| Formula | Method | Volume of the conventional unit cell (Z = 3) [Å³] | Volume per atom [Å³] |
|---|---|---|---|
| alpha-quartz silica | non-SCC DFTB (tight binding) | 110.7 | 12.30 |